Within r2SCAN+rVV10, the (100) monoclinic Y$_6$Si$_2$TeSe$_3$ surface (space group C2/m, #12) (top layer Se, then Y$_2$Si and, on the other side, top layer Y, then TeSe) is found to have a mean surface energy γ of 0.78 J/m² and a mean surface stress (f$_{xx}$ + f$_{yy}$)/2 (tension positive) of 1.4 N/m.

Within DFT-r2SCAN, tetragonal ZnPd$_4$Ca$_2$Ge$_3$ (space group P$\bar{4}$m2, #115) is found to have a real relative permittivity (n² − k²) at 633 nm of -10 and an imaginary permittivity ε″ at 633 nm of 11.

The point defect V$_\text{Ag}$ in orthorhombic SnAg$_2$TeSe$_2$ (space group Cmc2$_1$, #36) was studied in DFT-HSE06, where its (-/0) acceptor level above the valence band equals 0.07 eV and its (-/0) acceptor level below the conduction band equals 0.68 eV.

Within DFT-r2SCAN, the (100) orthorhombic MnSc$_3$C$_4$ surface (space group Immm, #71) is found to have an electron work function of 3.58 eV.

cubic double perovskite NbAlSr$_2$O$_6$ (biaxially strained by +1% in the (111) plane) was studied in LC-ωPBE, where its theoretical min. direct gap equals 10.01 eV.

Within DFT-r2SCAN, Sr3GdAl8O16 (space group P21) is found to have a net magnetic moment μ of 0.00 Bohr magnetons per atom.

Within DFT-r2SCAN, rhombohedral SnIn$_{12}$Mg$_7$ (space group R$\bar{3}$, #148) is found to have a density of states at the Fermi energy of 0.42 per eV per atom.

Within a dielectric-dependent hybrid+SOC, La$_{0.5}$Y$_{0.5}$LuO$_3$/PbZr$_{0.25}$Sn$_{0.75}$O$_3$ on a (001) PbZr$_{0.25}$Sn$_{0.75}$O$_3$ substrate (remark: this method failed a lab check: barrier for electrons) is found to have a conduction-band edge of PbZr$_{0.25}$Sn$_{0.75}$O$_3$ above that of La$_{0.5}$Y$_{0.5}$LuO$_3$ of -2.576 eV.

Within DFT-r2SCAN, CuAg4Zn5 (space group P4/mmm) is found to have a density of states at the Fermi energy of 0.25 per eV per atom.

Within G0W0 from r2SCAN, monoclinic Ga$_3$CuMg$_3$ (space group C2/m, #12) is found to have an inelastic lifetime τ of 2 eV electrons in the G0W0 approximation of 11.0 fs, a G0W0 electron inelastic scattering length at 2 eV of 7.9 nm, a G0W0 electron inelastic scattering length at 5 eV of 2.2 nm, a G0W0 hole lifetime at 2 eV of 6.9 fs and a hole IMFP at 2 eV (G0W0) of 4.5 nm.

Within r2SCAN+U, monoclinic CuF$_2$ (space group C2/m, #12) is found to have a Bader volume averaged over Cu sites of 9.1 Å3 and a Bader volume averaged over F sites of 12.6 Å3.

Within DFT-r2SCAN, tetragonal Rh$_9$CoMn$_2$ (space group P4/mmm, #123) is found to have a shear modulus of 121 GPa, a Young's modulus (Y) of 308 GPa, a Poisson's ratio (μ) of 0.27, a crystal density of 11.2 g/cm^3, a bulk modulus B of 226 GPa and an elastic anisotropy index Aᵁ of 0.63.

Within DFT-r2SCAN, orthorhombic Sc$_2$Se$_3$ (space group Immm, #71) (calculated at 600 K) is found to have a lattice contribution to the thermal conductivity parallel to a of 4.4 W/m·K, a LTC along the b-axis of 3.8 W/m·K and a lattice part of the thermal conductivity along c of 2.3 W/m·K.

tetragonal ZnErAsO (space group P4/nmm, #129) was studied in DFT-r2SCAN, where its energy separation to the next conduction band equals 0.00 eV, its hole effective mass equals 0.39 m₀, its hole DOS effective mass equals 2.8 m₀ and its 300 K effective density of valence-band states N$_V$ equals 1.2e+20 cm^-3.

Within DFT-r2SCAN, monoclinic Eu$_4$AmO$_{10}$B$_3$ (space group Cm, #8) is found to have a ΔE$_f$ of -3.06 eV/atom.

Within DFT-r2SCAN, monoclinic CdHg$_2$Te$_3$ (space group Cc, #9) is found to have an atomic volume of 35.4 Å³ per atom.

Within r2SCAN+rVV10, triclinic C$_{12}$H$_{12}$Br$_2$CdN$_2$O$_2$ (space group P$\bar{1}$, #2) is found to have an incompressibility of 22 GPa.

tetragonal CuNiPtFe (space group I$\bar{4}$m2, #119) was studied in DFT-r2SCAN, where its ΔE$_f$ equals -0.21 eV/atom.

Within r2SCAN with HSE06 band edges, the point defect Ni$_\text{Sr}$ in monoclinic SrSeO$_3$ (space group P2$_1$/m, #11) (defect formation energy minimized over growth conditions) is found to have a formation energy (charge 0, Fermi level at VBM) of 1.57 eV, a formation energy (charge -1, Fermi level at VBM) of 5.33 eV and a formation energy (charge -2, Fermi level at VBM) of 9.35 eV.

hexagonal Ti(10$\bar{1}$1) on top of orthorhombic V$_2$MoO$_8$(010) was studied in r2SCAN+rVV10 (remark: this method failed a lab check: work of separation), where its work of separation W$_{sep}$ equals 5.24 J/m².

Within r2SCAN+U, triclinic MgCoSn$_2$V$_3$P$_6$O$_{24}$ (space group P1, #1) is found to have a hole mass along an axis tilted 6° from [1$\bar{1}$$\bar{1}$] of 15 m₀.

Within r2SCAN+SOC, tetragonal AuBa$_8$Sb$_5$ (space group I$\bar{4}$, #82) is found to have an E$_g$ (r2SCAN+SOC) of 0.66 eV.

Within r2SCAN+rVV10 shifted to the HSE06 gap, monoclinic SnAgSbTe$_3$ (space group P2$_1$/m, #11) is found to have a theoretical absorption onset energy minus bandgap of 0.34 eV, a threshold energy for direct absorption of 10 per micrometer of 1.16 eV, an optical absorption coefficient for vertical transitions at a wavelength of 589 nm of 80 per μm and a limiting efficiency of a 0.5-micrometre-thick solar cell based on the direct absorption spectrum of 15.0 %.

Within DFT-PBEsol, tetragonal Rh$_3$Cr$_2$ (space group I4/mmm, #139) is found to have an atomic volume of 12.6 Å³ per atom.